First-principles data

We ran PET-MAD-S 1.6+D3(BJ) (machine-learned potential) on beta-CdH2O2 and found that its volume of the unit cell is 48.85 Å³ and its number of formula units Z is 1.
When VCo3 [P63/mmc] is calculated with r2SCAN+rVV10, the volume of the unit cell (24 atoms) is 249.9 Å³.
We ran PBEsol on AuPd2Zn [P4/mmm] and found that its volume of the unit cell is 59.59 Å³ and its number of atoms in the cell is 4.
We ran PBEsol on SrMgIn2Ga2 [P-3m1] and found that its volume of the unit cell is 141.8 Å³ and its number of atoms in the cell is 6.
When scheelite-type YVO4 [I41/a] is calculated with PBEsol, the volume of the unit cell (Z = 4) is 279.2 Å³.
We ran Stillinger-Weber (force field) on ordered Hg0.25Zn0.75Te [P-43m] and found that its volume of the unit cell (8 atoms) is 236.9 Å³.
We ran WC on RuSn [Pm-3m] and found that its volume of the unit cell (2 atoms) is 32.78 Å³ and its volume per atom is 16.39 Å³.
We ran r2SCAN+rVV10 on wurtsalt ZnZrN2 [P3m1] and found that its volume of the unit cell (Z = 1) is 48.76 Å³.